When Bi3SbSeTe5 (Cm) is calculated with PET-OMat-S+D3(BJ) (machine-learned potential), the volume of the unit cell (20 atoms) is 648.7 Å³ and the volume per atom is 32.44 Å³.